Computed values

Formula	Symmetry	Method	Remark	Result
RuMnTi2	Fm-3m, No. 225	r2SCAN meta-GGA	doubtful	conventional cell volume 224.3 Å³; number of formula units Z 4
CuAu-ordered GaInP2	P-4m2, No. 115	DFT-LDA	-	conventional cell volume 88.95 Å³; number of formula units Z 1
Al3CuLa	I4mm, No. 107	revPBE	-	conventional cell volume 201.8 Å³; number of formula units Z 2
Al4NPAs2	P-4m2, No. 115	PET-MAD-S 1.6 (machine-learned potential)	-	conventional cell volume (8 atoms) 148.0 Å³
AuZnV6	Pm-3, No. 200	r²SCAN+rVV10	-	conventional cell volume (Z = 1) 109.2 Å³
InAlAg2O4	C2/m, No. 12	DFT-LDA	-	conventional cell volume 197.2 Å³; number of formula units Z 2; volume per atom 12.33 Å³
Sn4La3Ca2	P2_1/c, No. 14	r2SCAN meta-GGA	-	conventional cell volume (18 atoms) 602.8 Å³
Al4Pt2Rh	R-3m, No. 166	r2SCAN meta-GGA	-	conventional cell volume (hexagonal axes, 21 atoms) 316.7 Å³; volume per atom 15.08 Å³
Bi2PbSr	P4/mmm, No. 123	PET-OMAD-S (machine-learned potential)	-	conventional cell volume (4 atoms) 123.3 Å³
GaCuGeS4	I-4, No. 82	r2SCAN meta-GGA	-	conventional cell volume 282.1 Å³; number of atoms in the cell 14
HgMgP2O7	P-1, No. 2	r2SCAN meta-GGA	-	conventional cell volume 253.7 Å³; number of formula units Z 2
CuKCl2	R-3m, No. 166	optB88-vdW	-	conventional cell volume (hexagonal axes) 419.1 Å³; number of formula units Z 3